Ca₃PdSn₃ (space group C2/m)
functional: r²SCAN
field gradient Vzz (Pd): 6.54 ×10²¹ V/m²
field gradient's asymmetry (Pd): 0.23
quadrupole coupling size (Pd): 104 MHz
highest NQR line (Pd): 31.0 MHz

HgCd2Te2Se (space group Cmc21)
functional: r2SCAN+rVV10 and r2SCAN
largest longitudinal e: 0.18 C/m²
largest longitudinal d: 5.6 pC/N
largest shear d: 10.1 pC/N
size of hydrostatic d: 2.1 pC/N
largest longitudinal g: 45.1 mV m/N
largest thickness coupling k2: 0.3 %